Simulation summary

C3H9ClGe (P2_1/m)
functional: r2SCAN+D3(BJ)
conventional cell volume: 308.3 Å³
number of formula units Z: 2

Sn2SSe (R-3m)
functional: DFT (PBE)
volume of the unit cell (hexagonal axes): 315.2 Å³
number of formula units Z: 3

MgScGa (P6_3/mmc)
functional: N12
unit-cell volume: 111.7 Å³
number of formula units Z: 2
volume per atom: 18.61 Å³

La3PS2 (Immm)
functional: r2SCAN meta-GGA
cell volume (Z = 2): 315.9 Å³
volume per atom: 26.33 Å³

NiAg2CuSn4 (C2/m)
functional: r2SCAN meta-GGA
unit cell volume (Z = 2): 324.8 Å³
volume per atom: 20.30 Å³

PdCu3Zn6 (P21/m)
functional: r2SCAN meta-GGA
conventional cell volume: 261.0 Å³
number of atoms in the cell: 20

TaHf2S4TeSe (Cm)
functional: r2SCAN+rVV10
unit cell volume: 420.3 Å³
number of formula units Z: 2
volume per atom: 23.35 Å³

Cs2LiLaCl6 (P4/mmm)
functional: PET-MAD-S 1.6 (machine-learned potential)
unit cell volume (Z = 1): 315.0 Å³

Ti4Fe3Pd (Im-3m)
functional: r2SCAN meta-GGA
unit cell volume: 226.1 Å³
number of atoms in the cell: 16
volume per atom: 14.13 Å³

Al3P2As (P3m1)
functional: MACE-MPA-0 (machine-learned potential)
cell volume V: 129.0 Å³
number of formula units Z: 1
volume per atom: 21.50 Å³

NaSr2Y3Ag3Te9 (Pnma)
functional: r2SCAN meta-GGA
cell volume V: 2233 Å³
number of formula units Z: 4

Co3Ni4Ge4 (P3m1)
functional: DFT (PBEsol)
unit cell volume: 130.7 Å³
number of atoms in the cell: 11

Sc4CBi2 (I4/mmm)
functional: HSE06 hybrid DFT
volume of the conventional unit cell: 304.5 Å³
number of formula units Z: 2

Rb2TeBr4I2 (C2/m)
functional: PET-OMAD-S+D3(BJ) (machine-learned potential)
conventional cell volume (Z = 2): 616.2 Å³

Mg3Ni3MnO8 (C2/m)
functional: r2SCAN+U
volume of the unit cell: 290.7 Å³
number of formula units Z: 2

Ba4SbI5 (Immm)
functional: PET-OMAD-S (machine-learned potential)
cell volume (20 atoms): 936.8 Å³
volume per atom: 46.84 Å³

In2TeSe (Cm)
functional: r2SCAN+D3(BJ)
unit cell volume: 790.9 Å³
number of formula units Z: 6

Y2CoZn16 (R3m)
functional: r2SCAN meta-GGA
cell volume (hexagonal axes): 873.2 Å³
number of formula units Z: 3

CoCr2O4 spinel
functional: DFT (PBEsol)
unit-cell volume: 554.4 Å³
number of atoms in the cell: 56
volume per atom: 9.900 Å³

Ni (Im-3m)
functional: DFT (PBEsol)
unit cell volume: 20.91 Å³
number of atoms in the cell: 2

Mn2Al3Si3O11(OH)3 (P2_1/m)
functional: LAK
conventional cell volume: 461.0 Å³
number of formula units Z: 2

WSTe (P2/m)
functional: rVV10
unit cell volume (6 atoms): 132.6 Å³

Cr3Si (Pm-3n)
functional: vdW-DF-cx
volume of the conventional unit cell (Z = 2): 89.60 Å³

Ni2Al2Ge (P-3m1)
functional: r2SCAN meta-GGA
unit cell volume: 67.57 Å³
number of atoms in the cell: 5
volume per atom: 13.51 Å³